{"compound": "Ti6SiBi2", "space_group": "P-62m", "method": "DFT (r2SCAN)", "elastic constant C11 [GPa]": 171, "elastic constant C12 [GPa]": 72.6, "elastic constant C13 [GPa]": 78.0, "elastic constant C33 [GPa]": 168, "elastic constant C44 [GPa]": 63.8}
{"compound": "monoclinic Li2CdPuCl8", "space_group": "P2/m, No. 10", "method": "r2SCAN+rVV10", "VB effective density of states at 300 K [per cm³]": 1.8e+20, "energy separation to the next valence band of the same spin [eV]": 0.07, "absolute VBM↑–VBM↓ separation [eV]": 0.24}
{"compound": "tetragonal Zr5Ge3", "space_group": "I4/mcm, No. 140", "method": "DFT (r2SCAN)", "average QTAIM charge of Zr [e]": 1.05, "average QTAIM charge of Ge [e]": -1.76}
{"compound": "trigonal Sr3MnSi2O8", "space_group": "P-3m1, No. 164", "system": "(11-20) surface, top layer 2 O, then Sr3MnSi2O4, from the bulk band edges", "method": "hybrid DFT (HSE06)", "surface IP [eV]": 6.02}